First-principles data

TiSn2HfO8 [P-1]; MACE-MPA-0 (machine-learned potential); unit cell volume 145.5 Å³; number of formula units Z 1; volume per atom 12.13 Å³
orthorhombic intermetallic V5Pt [Cmmm, #65]; SevenNet-0 (machine-learned potential); unit cell volume (Z = 2) 165.9 Å³
tetragonal scandium zirconium gallium nitride Sc2ZrGaN [P4/mmm, #123]; SCAN+rVV10; unit cell volume (Z = 1) 83.90 Å³
orthorhombic calcium zirconium oxide CaZr2O5 [Cmcm, #63]; r2SCAN; unit cell volume (Z = 4) 472.0 Å³
1T-TiTe2 [P-3m1]; r2SCAN+rVV10; unit cell volume 81.96 Å³; number of atoms in the cell 3
monoclinic CCl3F3Si [C2/m, #12]; SevenNet-l3i5+D3(BJ) (machine-learned potential); unit cell volume 687.8 Å³; number of formula units Z 4; volume per atom 21.49 Å³
Sn2PtSSe5 [P3m1]; vdW-DF3-opt2; unit cell volume 212.0 Å³; number of formula units Z 1
rhombohedral gallium carbide Ga4C [R-3m, #166]; MACE-MPA-0 (machine-learned potential); unit cell volume (hexagonal axes) 874.3 Å³; number of formula units Z 9; volume per atom 19.43 Å³
tetragonal intermetallic Ta2MoPd [P4/mmm, #123]; EAM (force field); unit cell volume (Z = 1) 68.51 Å³
trigonal strontium magnesium hydride Sr2MgH6 [P-3m1, #164]; PET-OMat-S (machine-learned potential); unit cell volume 109.5 Å³; number of formula units Z 1
MnCoPtNi [Pmmm]; PET-OMat-S (machine-learned potential); unit cell volume (Z = 1) 50.08 Å³
tetragonal tantalum manganese carbide Ta3Mn3C [I4_1md, #109]; r2SCAN; unit cell volume 782.9 Å³; number of formula units Z 8; volume per atom 13.98 Å³